First-principles data

With PBEsol, we obtain for tetragonal Al2In2P3As (P-4m2, #115) (remark: without LO-TO splitting) a top optical phonon of 413 cm⁻¹.

Calculations on trigonal sodium hexachlororhodate(III) (P-31c, #163) with r2SCAN (remark: without LO-TO splitting) yield a top optical phonon of 323 cm⁻¹.